Calculated properties

With r²SCAN+U, we obtain for Co2SiO4 in Imma a volume of the conventional unit cell (56 atoms) of 553.8 Å³.